DFT results

When rhombohedral thallous oxide in No. 166 is calculated with r²SCAN+D3(BJ), the cell volume V (hexagonal axes, 18 atoms) is 412.0 Å³.